First-principles data

Sr3Sb4 (space group Fdd2) was studied in r2SCAN+rVV10, where its bulk modulus B0 equals 34 GPa.